First-principles data

CuInTiTe3 (space group P2_1/m) | r2SCAN+rVV10 | convex hull distance ΔE_hull 67 meV per atom | cohesive energy Ec 3.70 eV atom⁻¹ | D(EF) 0.11 per eV per atom | Sommerfeld constant without mass enhancement 1.56 mJ/(mol K²) | density 6.45 g/cc | spin-orbit-corrected formation energy per atom -0.486 eV atom⁻¹
Co3NiGa4 (space group P4/mmm) | DFT (r2SCAN) | convex hull distance ΔE_hull 19 meV per atom | cohesive energy Ec 4.01 eV atom⁻¹ | D(EF) 0.36 per eV per atom | Sommerfeld constant without mass enhancement 6.72 mJ/(mol K²) | density 9.08 g/cc
Ac3CuMn2O9 (space group P-3m1) | r2SCAN+U | convex hull distance ΔE_hull 3 meV per atom | D(EF) 0.06 per eV per atom | Sommerfeld constant without mass enhancement 2.1 mJ/(mol K²) | density 9.02 g/cc | spin-orbit-corrected formation energy per atom -2.806 eV atom⁻¹
Y8FeAg2 (space group C2/m) | DFT (r2SCAN) | convex hull distance ΔE_hull 70 meV per atom | cohesive energy Ec 4.00 eV atom⁻¹ | D(EF) 0.69 per eV per atom | Sommerfeld constant without mass enhancement 17.8 mJ/(mol K²) | density 5.39 g/cc